First-principles data

Ca$_3$Ni$_2$Ge$_8$ [Cmmm] | r2SCAN meta-GGA | states at the Fermi level: 0.31 per eV per atom
SrGaN [P4/nmm] | r2SCAN meta-GGA | states at the Fermi level: 0.17 per eV per atom
WPd$_4$ [R$\bar{3}$m] | r2SCAN meta-GGA | states at the Fermi level: 1.08 per eV per atom
fcc samarium metal | r2SCAN meta-GGA | states at the Fermi level: 1.24 per eV per atom
Y$_6$RhSn$_2$ [P$\bar{6}$2m] | r2SCAN meta-GGA | states at the Fermi level: 0.73 per eV per atom
CaCoGa$_5$ [P4/mmm] | r2SCAN meta-GGA | states at the Fermi level: 0.36 per eV per atom
Ag4MnTe4 [I-42m] | r2SCAN+rVV10 | states at the Fermi level: 0.53 per eV per atom
ScRhIr6 [Fm-3m] | r2SCAN meta-GGA | states at the Fermi level: 0.65 per eV per atom
Mg$_3$Pd$_2$In$_9$ [Immm] | r2SCAN meta-GGA | states at the Fermi level: 0.32 per eV per atom
ZrGaSb [Fdd2] | r2SCAN meta-GGA | states at the Fermi level: 0.31 per eV per atom
V$_2$Fe$_2$Co [Cmcm] | r2SCAN meta-GGA | states at the Fermi level: 0.90 per eV per atom
La$_2$AsO$_2$ [I4/mmm] | r2SCAN meta-GGA | states at the Fermi level: 0.21 per eV per atom
BaBi5 [Cmmm] | r2SCAN+rVV10 | states at the Fermi level: 0.54 per eV per atom
Ti$_6$Al$_2$O [Fm$\bar{3}$m] | r2SCAN meta-GGA | states at the Fermi level: 0.12 per eV per atom
CrSeS [R3m] | r2SCAN+rVV10 | states at the Fermi level: 0.52 per eV per atom
SrLaPdAg [Amm2] | r2SCAN meta-GGA | states at the Fermi level: 0.75 per eV per atom